Computed values

When tellurium trioxide (Pnna) is calculated with DFT (PBEsol), the volume of the conventional unit cell (16 atoms) is 210.5 Å³.
When PbC7 (P-6m2) is calculated with PBE+D3(BJ), the cell volume is 103.5 Å³ and the number of formula units Z is 1.